First-principles data

formula & symmetry & method & remark & result \\
\hline
KGdSn$_2$O$_6$ (potassium gadolinium tin oxide) & P4/mmm & WC & another spin order may be lower & total spin moment 7.0 μB per formula unit \\
SrYCuTe3 & Cmcm, No. 63 & r2SCAN+rVV10 & - & total spin moment 0.00 μB per formula unit \\
Mo3Cr3Ga2 & R32 & r²SCAN & - & total spin moment per formula unit 0.71 μB \\
Hf3Mn2Cu9P7 & Amm2 & PBE & - & magnetic moment 0.00 μB per formula unit \\
YMn2Hg & R3m & BEEF-vdW & another spin order may be lower & net magnetic moment 4.83 μB per formula unit \\
ZrNb$_2$C$_3$ (zirconium niobium carbide) & Immm & r²SCAN & - & magnetic moment 0.00 μB per formula unit \\
Li2AgAsSe4 & Pmn21 & r²SCAN & - & net moment 0.00 μB/formula unit \\
BaBiI (barium bismuth iodide) & P4/nmm & rev-vdW-DF2 & - & magnetic moment 0.00 μB per formula unit \\
Co2Pt2Ni3 & C2/m & PBEsol & - & total spin moment per formula unit 6.31 μB \\
Sn$_4$BiPTe$_4$ & I4 & r²SCAN & - & total magnetic moment 0.00 μB per formula unit \\
CsCl-type RhFe & - & r²SCAN & - & magnetic moment per formula unit 4.41 μB \\
Sm3Rh2Ge3 & Cmcm & r²SCAN & 4f moments left out & magnetic moment 0.00 μB/formula unit \\
L12 FeNi$_3$ & - & TM & - & net moment 4.90 μB/formula unit \\
CuF$_3$ (copper fluoride) & Pm$\bar{3}$m & r²SCAN & - & magnetic moment per formula unit 0.00 μB \\
Rb$_2$PoI$_6$ & I4/m & r2SCAN+rVV10 & - & magnetic moment 0.00 μB per formula unit \\
Y$_2$MgMnO$_6$ (yttrium magnesium manganese oxide) & C2/m & r2SCAN+U & - & total magnetic moment 0.00 μB per formula unit \\
Ba$_{10}$PtV$_6$O$_{24}$ (barium platinum vanadium oxide) & P$\bar{3}$ & r2SCAN+U & - & total magnetic moment 0.00 μB/formula unit \\
Sr$_2$NH & R$\bar{3}$m & r2SCANh & - & total magnetic moment 0.00 μB/formula unit \\
Y$_3$AlN (yttrium aluminum nitride) & Pm$\bar{3}$m & r²SCAN & - & total spin moment 0.00 μB per formula unit \\
Mg$_2$FeRuP$_4$O$_{14}$ & P$\bar{1}$ & r2SCAN+D4 & - & net magnetic moment 0.00 μB per formula unit \\
Sr$_2$GaTaO$_6$ (strontium gallium tantalum oxide) & P4/mcc & r²SCAN & - & magnetic moment 0.00 μB/formula unit \\
Sr3LaScN4 & P-1, No. 2 & r2SCAN+rVV10 & - & net moment 0.00 μB/formula unit \\
intermetallic La$_2$NiBi & Pnma & PBEsol & - & total spin moment 0.00 μB/formula unit \\
VMo$_2$CoP$_4$ (vanadium molybdenum cobalt phosphide) & P$\bar{3}$m1 & r²SCAN & - & magnetic moment 0.00 μB/formula unit \\
NaAlSe$_2$ (sodium aluminum selenide) & I4/mcm & r2SCAN+rVV10 & - & magnetic moment 0.00 μB/formula unit \\
intermetallic VMnAl$_2$ & P4/mmm & PBEsol & another spin order may be lower & net magnetic moment 2.22 μB/formula unit \\
Na$_2$Ti$_3$VO$_9$ (sodium titanium vanadium oxide) & C2/m & PBE+U & another spin order may be lower & total magnetic moment 1.01 μB/formula unit \\
pyrochlore Hf$_2$Y$_2$O$_7$ & Fd$\bar{3}$m & r²SCAN & - & net magnetic moment 0.00 μB per formula unit \\
TaO$_2$ (tantalum oxide) & Fm$\bar{3}$m & r²SCAN & - & total magnetic moment per formula unit 1.00 μB \\
Ti$_4$O$_4$N & I4/m & r²SCAN & - & magnetic moment 0.00 μB/formula unit \\
PrRh2Si2 & I4/mmm, No. 139 & PBE & 4f moments left out & total spin moment per formula unit 0.00 μB \\
chalcopyrite AlCuSe$_2$ & I$\bar{4}$2d & r²SCAN & - & magnetic moment per formula unit 0.00 μB \\